DFT results

Compound	Symmetry	System	measured	Theory	Remark	Energy of formation [eV/atom]
AsRuZn	P4/nmm, no. 129	-	-	DFT-HSE06	-	-0.35
Ca2GeNi3	R-3m, no. 166	-	-	r²SCAN+rVV10	-	-0.32
CoSbSe	P2/m, no. 10	-	-	DFT-r2SCAN	-	-0.18
CuIr2	P2/m, no. 10	-	-	MACE-MPA-0 (machine-learned potential)	-	0.14
FeHf3Te2Zr3	P-62m, no. 189	-	-	DFT-r2SCAN	-	-0.52
Ti3PdC	C2/m	-	-	DFT-r2SCAN	-	-0.64
ordered In2.5Ga0.5Bi	Pbam, no. 55	-	-	r²SCAN+rVV10	-	0.07
Zr2NiOsBi2	I-42d	-	-	DFT-r2SCAN	-	-0.42
GaS3Sn	P-3m1, no. 164	-	-	HSE06+D3	-	-0.61
B24C3O2	Cm	-	-	r²SCAN+rVV10	-	-0.42
B2Fe	R-3m, no. 166	-	-	DFT-r2SCAN	-	0.00
CsSrBiBr6	P312	-	-	optB88-vdW	doubtful: it includes the strain energy of another functional's geometry	-1.82
Ba8IrSr6	R-3, no. 148	-	-	mBEEF	doubtful: it includes the strain energy of another functional's geometry	-0.07
TaNbMn2Fe2	Pmma	2 + 2 superlattice	-	PET-OMat-S (machine-learned potential)	-	-0.19
Ca2Mo3O8	P-1, no. 2	-	-	r²SCAN+U	-	-2.47
PbSe2Sn2Te	Cmc21, no. 36	-	-	DFT-r2SCAN	doubtful: it includes the strain energy of another functional's geometry	-0.41
Y3Rh2Sn7	Cmmm	-	-	DFT-r2SCAN	-	-0.60
Cu3K3S7Th2	Cmcm, no. 63	-	-	DFT-r2SCAN	-	-1.53
Cu5ZnAl2	Cmmm	-	-	SevenNet-l3i5 (machine-learned potential)	doubtful: it relaxed to a cell whose proportions differ from the given one's by over 8%	-0.19
CaCu2Sn2	P4/nmm, no. 129	-	-	DFT-r2SCAN	-	-0.31
AsCrO5	P21/c, no. 14	-	-	r²SCAN+U+rVV10	-	-1.51
SrAg2Al2	I4/mmm	-	-	DFT-r2SCAN	-	-0.25
Pb3Y5	P63/mcm, no. 193	-	formation enthalpy = -535.2 kJ/mol, or -0.6934 eV/atom (direct isoperibol calorimetry)	DFT-PBE	-	-0.59
Li7Sn3	P21/m	-	-	DFT-r2SCAN	-	-0.43
ScPd9Bi2	P4/mmm	-	-	DFT-r2SCAN	-	-0.45
BaRh4Sb12	Im-3	-	-	r²SCAN+rVV10	-	-0.54
CoRhGa2	P4/mmm	-	-	DFT-r2SCAN	-	-0.44
O2SeZn3	P1, no. 1	-	-	r²SCAN+rVV10	-	-1.33
AlSe	R3m	-	-	PET-OMAD-S (machine-learned potential)	doubtful: it includes the strain energy of another functional's geometry	-0.66
AsMnRu	P4/nmm, no. 129	-	-	DFT-r2SCAN	-	-0.35
In6LaSn	Cmmm, no. 65	-	-	DFT-r2SCAN	-	-0.23
Ge2Ta	P6222, no. 180	-	-	r²SCAN+rVV10	-	-0.24